| Formula | Symmetry | Theory | Width of the hyperbolic region [eV] | Average imaginary part of the interband relative permittivity (800–2500 nm) |
|---|---|---|---|---|
| Pd5P2 | C2/c | r2SCAN | 0.00 | 41 |